Simulation summary

tetragonal In2GaAsSb2 [P-4m2, no. 115], at p = 4 GPa by r2SCAN -> softest optical mode frequency at q = 0 (negative if unstable) 31.18 cm^-1
tetragonal TiNi14Si [P4/mmm, no. 123] by r2SCAN -> titanium electric field gradient (Vzz) -1.44 ×10²¹ V/m², asymmetry parameter of the electric field gradient at Ti 0.00, magnitude of e²qQ/h at the Ti site 8.62 MHz, highest ν_NQR(Ti) 1.85 MHz, silicon electric field gradient (Vzz) -0.29 ×10²¹ V/m², asymmetry parameter of the electric field gradient at Si 0.00
ZnHfN2 [I41/amd] by r2SCAN + spin-orbit coupling -> Seebeck coefficient α at 900 K without doping -177 μV/K
hexagonal MoGe2 [P6_222, no. 180] by r2SCAN -> crystal density 8.88 g/cm³, atomization energy per atom 4.54 eV atom⁻¹, density of states at the Fermi level 0.165 per eV per atom [measured: MoGe2 (β, MoSi2 type, I4/mmm): density 8.91 g/cm³ (calculated from X-ray cell)]
NaCl-type LaP, valence-band holes by r2SCAN + spin-orbit coupling (remark: The undoped crystal's own electrons and holes change the coefficient by 10 μV/K or more up to 10¹⁹ per cm³ at 300 K, up to 10²⁰ at 600 K and up to 10²⁰ at 900 K, and the second set's often at heavier doping and lower temperature too. Those values, of which some even have their sign reversed, hang on the gap, and on giving electrons and holes the same relaxation time. r2SCAN usually makes a gap too narrow. HSE06 gives these bands a gap of 0.07 eV) -> 900 K Seebeck coefficient when doped to 1e+18 carriers per cubic centimeter -33 μV/K, 900 K Seebeck coefficient when doped to 1e+19 carriers per cubic centimeter -18 μV/K, 900 K Seebeck coefficient when doped to 1e+20 carriers per cubic centimeter 123 μV/K, 900 K Seebeck coefficient when doped to 1e+21 carriers per cubic centimeter 161 μV/K
monoclinic BaCr(PO4)2 [C2/m, no. 12] by r2SCAN+U -> mean net atomic charge of Ba from Bader analysis 1.72 e, mean net atomic charge of Cr from Bader analysis 2.19 e, mean net atomic charge of P from Bader analysis 3.88 e, mean net atomic charge of O from Bader analysis -1.46 e
orthorhombic Sc2AuSe [Cmcm, no. 63] by r2SCAN -> ε2 at 3 eV excluding the intraband (Drude) term 6.1, ε2 at 5 eV excluding the intraband (Drude) term 6.9
orthorhombic La2GaSi2 [Immm, no. 71] by r2SCAN -> optical reflectivity R at 450 nm 52 %, optical reflectivity R at 550 nm 53 %, optical reflectivity R at 633 nm 57 %, optical reflectivity R at 650 nm 57 %
antifluorite Na2S [Fm-3m, no. 225], Br_S center, growth conditions most conducive to defect formation by r2SCAN with HSE06 band edges -> ΔHf (EF = E_VBM + Eg/2) -0.73 eV
LiZr3Ir4 [I4/mmm] by r2SCAN -> plasma frequency 5.02 eV, RMS Fermi velocity 7.01 ×10⁵ m/s, ρλ 14.4 ×10⁻¹⁶ Ω m², minimum plasma frequency 3.52 eV, ħω_p (max) 7.13 eV, ρ × λ (best axis) 7.51 ×10⁻¹⁶ Ω m²
P4/mbm Ta3B2(100) on P-4m2 AlInAs2(100) [zincblende (110)] by r2SCAN+rVV10 (remark: this method failed a lab check: work of separation) -> work of separation 2.77 J m-2
PbFCl-type EuBrF by r2SCAN -> mean net atomic charge of Eu from Bader analysis 1.63 e, mean net atomic charge of Br from Bader analysis -0.78 e, mean net atomic charge of F from Bader analysis -0.85 e
tetragonal Cu3GaS4 [I-42m, no. 121] by r2SCAN -> n(Cu 3d) per atom summed over filled states 9.6, centroid of the occupied Cu 3d PDOS (EF = 0) -2.39 eV, n(Ga 4s) per atom summed over filled states 1.0, centroid of the occupied Ga 4s PDOS (EF = 0) -8.22 eV, n(Ga 4p) per atom summed over filled states 1.7, n(S 3p) per atom summed over filled states 4.8
rhombohedral Co4Pt3Sb [R-3m, no. 166] by r2SCAN -> average volume per atom 14.1 Å³/atom
CaBi2O4 [Imma] by r2SCAN -> shear modulus G 23.0 GPa, E 64.5 GPa, Poisson ratio (ν) 0.40, crystal density 7.30 g/cm³, bulk modulus −V(∂P/∂V) 110 GPa, Ranganathan–Ostoja-Starzewski anisotropy index 0.28
monoclinic MnNb2Te4 [C2/m, no. 12] by r2SCAN -> C11 98.8 GPa, C12 36.0 GPa, C13 26.9 GPa, C22 99.5 GPa, C23 46.4 GPa, C33 131 GPa
hexagonal Y3NiAg2In3 [P-62m, no. 189] by r2SCAN -> ħω_p (intraband, unscreened) 3.64 eV, minimum Drude plasma frequency over polarization directions 2.69 eV, lowest plasmon frequency 12.60 eV, negative of the ratio of the real to the imaginary part of the permittivity at 633 nm 0.02, fraction of incident sunlight absorbed by an opaque specimen 44 %, light transmittance τv of a 10 nm layer 28 %
cubic ReAl12 [Im-3, no. 204], In_Al center, 4.17% In doping by r2SCAN-L -> electronic density of states near the Fermi level (within about 0.4 eV) 0.271 states/eV per atom
trigonal ordered Hf1.5Zr0.5SnC [P3m1, no. 156] by r2SCAN -> zirconium electric field gradient (Vzz) 3.45 ×10²¹ V/m², asymmetry parameter of the electric field gradient at Zr 0.00, magnitude of e²qQ/h at the Zr site 14.7 MHz, highest ν_NQR(Zr) 4.40 MHz
monoclinic Ba2Zn2Al3 [C2/m, no. 12] by r2SCAN -> plasma frequency 3.30 eV, RMS Fermi velocity 4.45 ×10⁵ m/s, ρλ 22.6 ×10⁻¹⁶ Ω m², minimum plasma frequency 1.77 eV, ħω_p (max) 4.28 eV, ρ × λ (best axis) 16.1 ×10⁻¹⁶ Ω m²
L12 Ni3Ge [Pm-3m] by r2SCAN -> magnetization M 0.00 μ_B/atom
half-Heusler HfIrSb [F-43m, no. 216] by PET-OMAD-S (machine-learned potential) (remark: without LO-TO splitting) -> highest Γ-point phonon frequency 163 cm^-1
tetragonal PuSbOSe2 [P4/nmm, no. 129] by r2SCAN+rVV10 -> n(Sb 5p) per atom summed over filled states 2.3, centroid of the occupied Sb 5p PDOS (EF = 0) -4.13 eV, n(O 2p) per atom summed over filled states 4.7, centroid of the occupied O 2p PDOS (EF = 0) -4.79 eV, n(Se 4p) per atom summed over filled states 4.4, centroid of the occupied Se 4p PDOS (EF = 0) -3.38 eV
P2S5 [C2] by r2SCAN+rVV10 -> magnetization M 0.00 μ_B/atom
cubic ordered Hf0.75Ti0.25RhAs [P-43m, no. 215] by HSE06 -> cell length a 5.983 Å, crystal density 10.04 g/cm³, nearest-neighbor distance averaged over all atoms 2.572 Å
GdIr3B2 [P6/mmm] by r2SCAN (remark: the magnetic order is undecided) -> magnetization M 1.22 μ_B/atom
monoclinic RaLaBr5 [C2/c, no. 15] by r2SCAN+rVV10 -> average Bader volume per Ra atom 31.4 Å^3, average Bader volume per La atom 21.0 Å^3, average Bader volume per Br atom 35.2 Å^3
trigonal ZrMo2O8 [P-3m1, no. 164], mobile electrons by r2SCAN + spin-orbit coupling -> 600 K Seebeck coefficient when doped to 1e+18 carriers per cubic centimeter -684 μV/K, 600 K Seebeck coefficient when doped to 1e+19 carriers per cubic centimeter -486 μV/K, 600 K Seebeck coefficient when doped to 1e+20 carriers per cubic centimeter -293 μV/K, 600 K Seebeck coefficient when doped to 1e+21 carriers per cubic centimeter -121 μV/K
trigonal K3ScNb2O8 [P-3m1, no. 164] by r2SCAN+D3(BJ)-ATM -> me* 1.04 m₀
Ca3Pt4Si4 [Immm] by r2SCAN -> L* value 79, CIELAB red-green coordinate a* -1, CIELAB b* 4, colour coordinate C* (CIELAB) 5
CsCuAu2S2 [C2/m] by full matrix elements in PBEsol, on HSE06's bands -> electron mobility μe (full matrix elements) 100 cm²/(V s)
orthorhombic Ag2POF5 [Imm2, no. 44] by PBEsol -> cell length b 7.696 Å, crystal density 4.110 g/cm³, nearest-neighbor distance averaged over all atoms 1.755 Å